Crystal; Space group; Case; Functional; Exfoliation energy in HSE06 without a dispersion term [meV/Å²]
Hf₃Se₂; I4/mmm, #139; scheme: MBD-FI, parts: layers; the tool for HSE06 with many-body dispersion; 0.0